First-principles data

[r2SCAN+rVV10] RuGa2OS2 in No. 14: formation energy = -0.84 eV per atom
[r2SCAN+rVV10] TaAgRb2Te4 in No. 70: formation energy = -0.73 eV per atom